Computed values

columbite-type CaNb2O6 by r2SCAN+rVV10 → computed E_gap 4.17 eV
LiC (space group Immm), +1.6% biaxial strain in the (001) plane, other dimensions held by PBE0 → computed E_gap 5.44 eV
Sr3Al2O5Cl2 (space group I4/mmm) by DD-r2SCANH with spin-orbit coupling → computed E_gap 6.99 eV
KPdCrF6 (space group P-31c, no. 163) by r2SCAN+U → computed E_gap 2.27 eV